Computed values

r2SCAN+rVV10 run on C12H12IN3O (space group P-1) finished: electron density-of-states effective mass = 5.2 m_e, NC (300 K) = 3e+20 cm⁻³, energy distance from the lowest conduction band to the next = 0.02 eV, hole mass = 3.9 m_e, hole DOS mass mdh = 4.6 m_e, Nv at 300 K = 2.5e+20 cm⁻³